Compound & Symmetry & Method & Result \\
\hline
Cs$_4$CaSn$_3$Se$_9$ & R3 & r2SCAN+rVV10 & unit cell volume (hexagonal axes) 1725 Å³; number of formula units Z 3 \\
MgRh$_3$In$_3$ & R-3m & r2SCAN+rVV10 & volume of the unit cell (hexagonal axes, Z = 3) 374.0 Å³ \\
KNa2FeO3 & Pnma & r2SCAN+U & volume of the conventional unit cell (Z = 4) 411.6 Å³; volume per atom 14.70 Å³ \\
LaAlO3 & Imma & SevenNet-0 (machine-learned potential) & volume of the conventional unit cell 222.9 Å³; number of atoms in the cell 20; volume per atom 11.14 Å³ \\
half-Heusler ZrIrAs & F-43m & r²SCAN & unit-cell volume 229.6 Å³; number of formula units Z 4 \\
Ba3Sr3Ir3Al2Ga & Cm & PET-OMat-S (machine-learned potential) & conventional cell volume 833.3 Å³; number of atoms in the cell 24 \\
SiO$_2$ & C2 & Vashishta (force field) & volume of the unit cell (24 atoms) 405.4 Å³ \\
Zn3S2Te & Imm2 & r2SCAN+SOC & unit-cell volume (Z = 2) 267.4 Å³; volume per atom 22.28 Å³ \\
InAl$_4$N$_5$ & I-4m2 & r2SCAN+D3(BJ) & cell volume (20 atoms) 224.6 Å³ \\
CaAgGa4 & C2/m & GGA-PBEsol & cell volume 462.1 Å³; number of atoms in the cell 24; volume per atom 19.25 Å³ \\
YAuSn & P6$_3$mc & r²SCAN & cell volume 141.3 Å³; number of atoms in the cell 6; volume per atom 23.54 Å³ \\
Ag$_2$HgGeS$_4$ & I-4 & GGA-PBEsol & conventional cell volume (Z = 2) 361.3 Å³ \\
PbAt2 & P63mc & r2SCAN+rVV10 & volume of the unit cell (Z = 2) 267.3 Å³; volume per atom 44.56 Å³ \\
W$_3$SiO$_8$ & C222 & r²SCAN & cell volume V 256.3 Å³; number of atoms in the cell 24 \\
NaLa2TaS4O2 & P1 & GGA-PBEsol & volume of the conventional unit cell 208.6 Å³; number of formula units Z 1; volume per atom 20.86 Å³ \\
NaAgIn$_2$Se$_4$ & Ama2 & GGA-PBEsol & unit cell volume 916.7 Å³; number of formula units Z 4; volume per atom 28.65 Å³ \\